Computed values

When HgPb₄Br₈ [C2/m, no. 12] is calculated with r2SCAN+rVV10 shifted to the HSE06 gap, the computed optical absorption onset relative to E_g is 0.52 eV, the direct optical absorption onset E_onset at 10 μm⁻¹ is 3.93 eV, the direct absorption coefficient at 589 nm is 0.00 per μm and the ideal solar cell efficiency for a 0.5 μm thick absorber with direct absorption only is 6.2 %.

We ran r2SCAN shifted to the HSE06 gap on polar OsLiO₃ and found that its computed optical absorption onset relative to E_g is 0.33 eV, its direct optical absorption onset E_onset at 10 μm⁻¹ is 2.01 eV, its direct absorption coefficient at 589 nm is 36 per μm and its ideal solar cell efficiency for a 0.5 μm thick absorber with direct absorption only is 18.2 %.

When Sr2GeP2 [P21/c] is calculated with r2SCAN+rVV10 shifted to the HSE06 gap, the computed optical absorption onset relative to E_g is 0.37 eV, the direct optical absorption onset E_onset at 10 μm⁻¹ is 1.71 eV and the ideal solar cell efficiency for a 0.5 μm thick absorber with direct absorption only is 22.7 %.

When EuHCl [P4/nmm, no. 129] is calculated with r2SCAN shifted to the HSE06 gap, the computed optical absorption onset relative to E_g is 0.07 eV, the direct optical absorption onset E_onset at 10 μm⁻¹ is 3.28 eV, the direct absorption coefficient at 589 nm is 0.00 per μm and the ideal solar cell efficiency for a 0.5 μm thick absorber with direct absorption only is 14.6 %.

When HgGeSe [P3m1, no. 156] is calculated with r2SCAN+rVV10 shifted to the HSE06 gap, the computed optical absorption onset relative to E_g is 1.22 eV, the direct optical absorption onset E_onset at 10 μm⁻¹ is 1.90 eV, the direct absorption coefficient at 589 nm is 24 per μm and the ideal solar cell efficiency for a 0.5 μm thick absorber with direct absorption only is 2.1 %.

When RuCs₂Br₆ [I4/mmm, no. 139] is calculated with r2SCAN+rVV10 shifted to the HSE06 gap, the computed optical absorption onset relative to E_g is 0.92 eV, the direct optical absorption onset E_onset at 10 μm⁻¹ is 2.77 eV, the direct absorption coefficient at 589 nm is 0.00 per μm and the ideal solar cell efficiency for a 0.5 μm thick absorber with direct absorption only is 8.3 %.

When K3Sr2PtO6 [C2/m] is calculated with r2SCAN shifted to the HSE06 gap, the computed optical absorption onset relative to E_g is 0.00 eV, the direct optical absorption onset E_onset at 10 μm⁻¹ is 1.28 eV, the direct absorption coefficient at 589 nm is 0.94 per μm and the ideal solar cell efficiency for a 0.5 μm thick absorber with direct absorption only is 28.1 %.

When Tb₂BaS₄ [Pnma, no. 62] is calculated with r2SCAN+rVV10 shifted to the HSE06 gap (remark: 4f levels left out), the computed optical absorption onset relative to E_g is 0.77 eV, the direct optical absorption onset E_onset at 10 μm⁻¹ is 3.97 eV, the direct absorption coefficient at 589 nm is 0.00 per μm and the ideal solar cell efficiency for a 0.5 μm thick absorber with direct absorption only is 2.5 %.

We ran r2SCAN+rVV10 shifted to the HSE06 gap on Li3PaBr2Cl6 [C2/m] and found that its computed optical absorption onset relative to E_g is 0.04 eV, its direct optical absorption onset E_onset at 10 μm⁻¹ is 3.41 eV, its direct absorption coefficient at 589 nm is 0.00 per μm and its ideal solar cell efficiency for a 0.5 μm thick absorber with direct absorption only is 8.5 %.

When Sr₈Ge₃N₄ [Cc, no. 9] is calculated with r2SCAN+rVV10 shifted to the HSE06 gap, the computed optical absorption onset relative to E_g is 0.28 eV, the direct optical absorption onset E_onset at 10 μm⁻¹ is 1.79 eV, the direct absorption coefficient at 589 nm is 37 per μm and the ideal solar cell efficiency for a 0.5 μm thick absorber with direct absorption only is 22.4 %.

We ran r2SCAN+rVV10 shifted to the HSE06 gap on Rb3LaU2Te6 [C2/m] and found that its computed optical absorption onset relative to E_g is 0.01 eV, its direct optical absorption onset E_onset at 10 μm⁻¹ is 1.66 eV, its direct absorption coefficient at 589 nm is 11 per μm and its ideal solar cell efficiency for a 0.5 μm thick absorber with direct absorption only is 31.9 %.

When AcInPuO6 [P-31c] is calculated with r2SCAN shifted to the HSE06 gap, the computed optical absorption onset relative to E_g is 0.02 eV, the direct optical absorption onset E_onset at 10 μm⁻¹ is 3.61 eV, the direct absorption coefficient at 589 nm is 0.00 per μm and the ideal solar cell efficiency for a 0.5 μm thick absorber with direct absorption only is 6.8 %.

When C₁₄H₁₇N₃O₄ [P-1, no. 2] is calculated with r2SCAN+rVV10 shifted to the HSE06 gap, the computed optical absorption onset relative to E_g is 0.04 eV, the direct optical absorption onset E_onset at 10 μm⁻¹ is 3.13 eV, the direct absorption coefficient at 589 nm is 0.00 per μm and the ideal solar cell efficiency for a 0.5 μm thick absorber with direct absorption only is 2.7 %.

We ran r2SCAN+rVV10 shifted to the HSE06 gap on LiCl5 [Cm] and found that its computed optical absorption onset relative to E_g is 0.47 eV, its direct optical absorption onset E_onset at 10 μm⁻¹ is 3.94 eV, its direct absorption coefficient at 589 nm is 0.00 per μm and its ideal solar cell efficiency for a 0.5 μm thick absorber with direct absorption only is 0.5 %.

We ran r2SCAN shifted to the HSE06 gap on CdAg₂O₄ [I4₁/amd, no. 141] and found that its computed optical absorption onset relative to E_g is 0.38 eV, its direct optical absorption onset E_onset at 10 μm⁻¹ is 2.70 eV, its direct absorption coefficient at 589 nm is 0.00 per μm and its ideal solar cell efficiency for a 0.5 μm thick absorber with direct absorption only is 12.9 %.

When Mo₆Fe₄Mg₃O₂₄ [P-1, no. 2] is calculated with r2SCAN+U shifted to the HSE06 gap, the computed optical absorption onset relative to E_g is 0.07 eV, the direct optical absorption onset E_onset at 10 μm⁻¹ is 3.93 eV, the direct absorption coefficient at 589 nm is 2.2 per μm and the ideal solar cell efficiency for a 0.5 μm thick absorber with direct absorption only is 21.6 %.